Computed values

Q: What does HSE give for full-Heusler TiFe2Ge (space group Fm-3m)?
A: The unit-cell volume (16 atoms) is 186.6 Å³.

Q: What does Stillinger-Weber (force field) give for ordered CdS0.5Se0.5 (space group P1)?
A: The unit-cell volume is 209.8 Å³ and the number of atoms in the cell is 8.

Q: What does r²SCAN give for iridium diboride (IrB2) (space group C2/m)?
A: The unit-cell volume is 56.28 Å³, the number of atoms in the cell is 6 and the volume per atom is 9.380 Å³.

Q: What does rVV10 give for MnPdTe2 (space group R3m)?
A: The unit-cell volume (hexagonal axes) is 315.0 Å³ and the number of formula units Z is 3.